We ran HSEsol on hexagonal NaBeP (P$\bar{6}$m2) and found that its cell volume is 51.30 Å³ and its number of atoms in the cell is 3.

We ran DFT (r2SCAN) on CsBaNpO4 (I4mm) and found that its cell volume (14 atoms) is 274.7 Å³.